Simulation summary

crystal	space group	functional	remark	result
rhombohedral CaBi3O6	#148	HSE06 with spin–orbit coupling	-	undoped Seebeck coefficient at room temperature in the density-of-states scattering model 9 μV K⁻¹; undoped Seebeck coefficient at 600 K in the density-of-states scattering model 16 μV K⁻¹; undoped Seebeck coefficient at 900 K in the density-of-states scattering model 21 μV K⁻¹
tetragonal YbGa5	#139	r2SCAN with spin–orbit coupling	The undoped crystal's own electrons and holes change the coefficient by 10 μV/K or more up to 10²¹ per cm³ at 300 K, up to 10²¹ at 600 K and up to 10²¹ at 900 K, and the second set's often at heavier doping and lower temperature too. Those values, of which some even have their sign reversed, hang on the overlap, and on giving electrons and holes the same relaxation time. r2SCAN can close a real gap	undoped Seebeck coefficient at room temperature in the density-of-states scattering model -33 μV K⁻¹; undoped Seebeck coefficient at 600 K in the density-of-states scattering model -48 μV K⁻¹; undoped Seebeck coefficient at 900 K in the density-of-states scattering model -50 μV K⁻¹
monoclinic GeSiSe3	#12	HSE06 with spin–orbit coupling	-	undoped Seebeck coefficient at 900 K in the density-of-states scattering model -740 μV K⁻¹
rhombohedral Bi2GeS4	#166	HSE06 with spin–orbit coupling	-	undoped Seebeck coefficient at 600 K in the density-of-states scattering model -565 μV K⁻¹; undoped Seebeck coefficient at 900 K in the density-of-states scattering model -379 μV K⁻¹
Cd3ZnO4	Cmmm	HSE06 with spin–orbit coupling	-	undoped Seebeck coefficient at 600 K in the density-of-states scattering model -754 μV K⁻¹; undoped Seebeck coefficient at 900 K in the density-of-states scattering model -492 μV K⁻¹
monoclinic Ag2CdSnSeS3	#8	r2SCAN with spin–orbit coupling	The undoped crystal's own electrons and holes change the coefficient by 10 μV/K or more up to 10¹⁸ per cm³ at 600 K and up to 10¹⁹ at 900 K, and the second set's often at heavier doping and lower temperature too. Those values, of which some even have their sign reversed, hang on the gap, and on giving electrons and holes the same relaxation time. r2SCAN usually makes a gap too narrow. HSE06 gives these bands a gap of 1.14 eV	undoped Seebeck coefficient at room temperature in the density-of-states scattering model -852 μV K⁻¹; undoped Seebeck coefficient at 600 K in the density-of-states scattering model -410 μV K⁻¹; undoped Seebeck coefficient at 900 K in the density-of-states scattering model -259 μV K⁻¹
tetragonal Cu2WSe4	#121	HSE06 with spin–orbit coupling	-	undoped Seebeck coefficient at 900 K in the density-of-states scattering model 910 μV K⁻¹
CuCd2GaTe4	I-42m	HSE06 with spin–orbit coupling	-	undoped Seebeck coefficient at 600 K in the density-of-states scattering model -909 μV K⁻¹; undoped Seebeck coefficient at 900 K in the density-of-states scattering model -604 μV K⁻¹
tetragonal Cu2MgSnTe4	#82	r2SCAN with spin–orbit coupling	The undoped crystal's own electrons and holes change the coefficient by 10 μV/K or more up to 10¹⁹ per cm³ at 300 K, up to 10²⁰ at 600 K and up to 10²⁰ at 900 K, and the second set's often at heavier doping and lower temperature too. Those values, of which some even have their sign reversed, hang on the gap, and on giving electrons and holes the same relaxation time. r2SCAN usually makes a gap too narrow. HSE06 gives these bands a gap of 0.54 eV	undoped Seebeck coefficient at room temperature in the density-of-states scattering model -149 μV K⁻¹; undoped Seebeck coefficient at 600 K in the density-of-states scattering model -105 μV K⁻¹; undoped Seebeck coefficient at 900 K in the density-of-states scattering model -76 μV K⁻¹
monoclinic BiS2	#12	HSE06 with spin–orbit coupling	-	undoped Seebeck coefficient at 900 K in the density-of-states scattering model -734 μV K⁻¹
K2Cu2GeS4	P2/c	r2SCAN with spin–orbit coupling	-	undoped Seebeck coefficient at 900 K in the density-of-states scattering model -902 μV K⁻¹
monoclinic Sr2GaGeN	#11	HSE06 with spin–orbit coupling	-	undoped Seebeck coefficient at room temperature in the density-of-states scattering model 755 μV K⁻¹; undoped Seebeck coefficient at 600 K in the density-of-states scattering model 391 μV K⁻¹; undoped Seebeck coefficient at 900 K in the density-of-states scattering model 277 μV K⁻¹
tetragonal RbZn4P3	#123	r2SCAN with spin–orbit coupling	The undoped crystal's own electrons and holes change the coefficient by 10 μV/K or more up to 10¹⁹ per cm³ at 600 K and up to 10²⁰ at 900 K, and the second set's often at heavier doping and lower temperature too. Those values, of which some even have their sign reversed, hang on the gap, and on giving electrons and holes the same relaxation time. r2SCAN usually makes a gap too narrow. HSE06 gives these bands a gap of 0.96 eV	undoped Seebeck coefficient at room temperature in the density-of-states scattering model -787 μV K⁻¹; undoped Seebeck coefficient at 600 K in the density-of-states scattering model -436 μV K⁻¹; undoped Seebeck coefficient at 900 K in the density-of-states scattering model -306 μV K⁻¹
cubic ZrRh3B	#221	r2SCAN with spin–orbit coupling	The undoped crystal's own electrons and holes change the coefficient by 10 μV/K or more up to 10²⁰ per cm³ at 300 K, up to 10²⁰ at 600 K and up to 10²¹ at 900 K, and the second set's often at heavier doping and lower temperature too. Those values, of which some even have their sign reversed, hang on the overlap, and on giving electrons and holes the same relaxation time. r2SCAN can close a real gap. HSE06 gives these bands no gap	undoped Seebeck coefficient at room temperature in the density-of-states scattering model 2 μV K⁻¹; undoped Seebeck coefficient at 600 K in the density-of-states scattering model 1 μV K⁻¹; undoped Seebeck coefficient at 900 K in the density-of-states scattering model -5 μV K⁻¹
rhombohedral ordered Bi2Te1.5Se1.5	#160	r2SCAN with spin–orbit coupling	The undoped crystal's own electrons and holes change the coefficient by 10 μV/K or more up to 10¹⁹ per cm³ at 300 K, up to 10²⁰ at 600 K and up to 10²⁰ at 900 K, and the second set's often at heavier doping and lower temperature too. Those values hang on the gap, and on giving electrons and holes the same relaxation time. r2SCAN usually makes a gap too narrow. HSE06 gives these bands a gap of 0.17 eV	undoped Seebeck coefficient at room temperature in the density-of-states scattering model -188 μV K⁻¹; undoped Seebeck coefficient at 600 K in the density-of-states scattering model -158 μV K⁻¹; undoped Seebeck coefficient at 900 K in the density-of-states scattering model -131 μV K⁻¹
monoclinic Cu2SiS3	-	HSE06 with spin–orbit coupling	-	undoped Seebeck coefficient at 900 K in the density-of-states scattering model -17 μV K⁻¹